compound & space group & functional & remark & result \\
\hline
In3GaAs4 & P3m1 & r2SCAN+D4 & - & unit-cell volume 214.2 Å³; number of formula units Z 1 \\
LaSbTe3 & P2_1/m & r2SCAN+rVV10 & - & unit-cell volume (10 atoms) 316.4 Å³ \\
PaHfPt4 & I4mm & DFT-r2SCAN & - & unit cell volume (Z = 2) 223.1 Å³ \\
RbAu3NI & P3m1 & DFT-PBE & doubtful: it relaxed to a cell whose proportions differ from the given one's by over 8% & unit cell volume 192.7 Å³; number of formula units Z 1; volume per atom 32.11 Å³ \\
GaB2N2P & I-4m2 & r2SCAN+rVV10 & - & unit cell volume 115.2 Å³; number of atoms in the cell 12 \\
In2AlAs3 & P3m1 & PET-OMAD-S (machine-learned potential) & - & conventional cell volume 158.3 Å³; number of atoms in the cell 6 \\
BaGeS2O8 & R-3m & MACE-MPA-0 (machine-learned potential) & - & unit cell volume (hexagonal axes) 487.9 Å³; number of formula units Z 3 \\
Nb2InC MAX phase & - & DFT-r2SCAN & - & unit-cell volume (Z = 2) 126.7 Å³ \\
Zr2CSn & R-3m & DFT-r2SCAN & - & unit cell volume (hexagonal axes, Z = 3) 218.9 Å³ \\
NbZn2 & Fd-3m & DFT-PBEsol & - & volume of the conventional unit cell 347.0 Å³; number of formula units Z 8 \\
Nb2ZrSnO8 & I-42m & MACE-MPA-0 (machine-learned potential) & - & cell volume V 275.0 Å³; number of atoms in the cell 24; volume per atom 11.46 Å³ \\
CdB2O4 & C2 & DFT-HSE06 & - & unit-cell volume (14 atoms) 152.6 Å³; volume per atom 10.90 Å³ \\
RbBr2Cl & P4/mmm & DFT-PBEsol & - & conventional cell volume 167.0 Å³; number of atoms in the cell 4; volume per atom 41.74 Å³ \\
orthorhombic MgB12C2 & - & r2SCANh & - & unit cell volume (Z = 4) 432.6 Å³; volume per atom 7.210 Å³ \\
Hf2TiGeC4 & P3m1 & rSCAN & doubtful: the cell isn't fully relaxed & cell volume V (Z = 1) 113.7 Å³ \\
CdHgSSe & Ima2 & PET-OMAD-S (machine-learned potential) & - & volume of the unit cell (32 atoms) 854.1 Å³ \\
ScCuMnGe2 & I-4m2 & DFT-PBEsol & - & volume of the unit cell (Z = 2) 155.2 Å³; volume per atom 15.52 Å³ \\
CuInW2O8 & P2 & SevenNet-0 (machine-learned potential) & - & volume of the conventional unit cell (Z = 1) 146.7 Å³ \\
GdI2 & P-3m1 & r2SCAN+rVV10 & - & volume of the conventional unit cell 111.0 Å³; number of atoms in the cell 3; volume per atom 37.00 Å³ \\
Sr4Sn3O10 & Pbca & DFT-r2SCAN & - & cell volume V (Z = 4) 947.2 Å³ \\
Ta6RhPt & P4/mmm & PET-MAD-S 1.6 (machine-learned potential) & - & cell volume (Z = 1) 137.1 Å³; volume per atom 17.14 Å³ \\
α-Sr2CrO4 & I4/mmm & SevenNet-0 (machine-learned potential) & - & unit cell volume 187.9 Å³; number of formula units Z 2; volume per atom 13.42 Å³ \\
Hf4Zr2GaBi2 & Amm2 & MACE-MPA-0 (machine-learned potential) & - & unit cell volume 399.1 Å³; number of atoms in the cell 18 \\
LaScCu4 & P6/mmm & DFT-PBEsol & - & volume of the conventional unit cell 104.6 Å³; number of atoms in the cell 6 \\